{"compound": "4H-SnS₂", "system": "Nb at the Sn position (Nb_Sn)", "method": "r2SCAN+rVV10 with HSE06 band edges", "unpaired electron number in the q = +1 state": 0.00, "unpaired electron number in the q = 0 state": 1}
{"compound": "C₁₂H₁₂Br₂CdN₂O₂", "space_group": "No. 2", "system": "F at the O position (F_O)", "method": "r2SCAN+rVV10 with HSE06 band edges", "unpaired electron number in the q = +1 state": 0.00, "unpaired electron number in the q = 0 state": 1, "unpaired electron number in the q = -1 state": 0.00}
{"compound": "Li₂B₆O₉F₂", "space_group": "No. 9", "system": "vacant F site (Va_F), site 4a at 0.27 0.36 0.15", "method": "r2SCAN with HSE06 band edges", "remark": "further charges may be stable", "unpaired electron number in the q = +1 state": 0.00, "unpaired electron number in the q = 0 state": 1, "unpaired electron number in the q = -1 state": 0.00}
{"compound": "TiAs2O7", "space_group": "C2/c", "system": "Nb on Ti's site", "method": "r2SCAN with HSE06 band edges", "unpaired electron number in the q = +1 state": 0.00, "unpaired electron number in the q = 0 state": 1, "unpaired electron number in the q = -1 state": 0.00}